DFT results

Within DFT (r2SCAN), cubic ScPdSn (space group #216) (constrained to the ScNiSn lattice) is found to have a λ$_e$-ph of 0.416 and an electron mean free path at 300 K of 5.167 nm.